First-principles data

We ran r²SCAN on Cu3AgO4 (P2, monoclinic) and found that its energy relative to the Fmmm order is 28.14 meV/atom.